Simulation summary

PBEsol+DMFT run on trigonal TiMoS2Se2 [No. 156], -1.5% uniaxial deformation along [11-20] finished: electronic heat capacity coefficient γ = 2.028 mJ/(mol K²)
PBEsol+DMFT run on tetragonal Nb4N5 [No. 87] finished: electronic heat capacity coefficient γ = 4.410 mJ/(mol K²)